Calculated properties

With r2SCAN, we obtain for monoclinic Ti7Ga3 (space group C2/m) a log moment slope with log volume of 2.99 and a hydrostatic bulk modulus of 109 GPa.
With r2SCAN, we obtain for monoclinic MgMnAu6 (space group C2/m) a log moment slope with log volume of 0.20 and a hydrostatic bulk modulus of 132 GPa.
Calculations on tetragonal VCuGa2 (space group P4/mmm) with r2SCAN yield a log moment slope with log volume of 4.10 and a hydrostatic bulk modulus of 132 GPa.
Calculations on CaCoGa (space group P4/nmm) with r2SCAN yield a log moment slope with log volume of 0.99 and a hydrostatic bulk modulus of 51.9 GPa.
Calculations on tetragonal Ti12IrIn3 (space group P4/mmm) with r2SCAN yield a log moment slope with log volume of 1.01 and a hydrostatic bulk modulus of 111 GPa.
Calculations on Mg2NiCr3S8 (space group R-3m) with r2SCAN yield a log moment slope with log volume of 0.42 and a hydrostatic bulk modulus of 87.9 GPa.
With r2SCAN, we obtain for MnAl4 (space group Cm) a log moment slope with log volume of 2.69 and a hydrostatic bulk modulus of 92.1 GPa.
Calculations on orthorhombic diyttrium carbide (space group Cmcm) with r2SCAN yield a log moment slope with log volume of -0.17 and a hydrostatic bulk modulus of 56.1 GPa.
Calculations on cubic ZrFe4Pt (space group F-43m) with r2SCAN yield a log moment slope with log volume of 0.79 and a hydrostatic bulk modulus of 170 GPa.
With r2SCAN, we obtain for CrNi15Al4 (space group P4/mmm) a log moment slope with log volume of 1.85 and a hydrostatic bulk modulus of 201 GPa.
Calculations on orthorhombic WCoNi6 (space group Fmmm) with r2SCAN yield a log moment slope with log volume of 1.83 and a hydrostatic bulk modulus of 237 GPa.
With r²SCAN+rVV10, we obtain for monoclinic ZrV2Te6 (space group C2/m) a log moment slope with log volume of 0.39 and a hydrostatic bulk modulus of 30.0 GPa.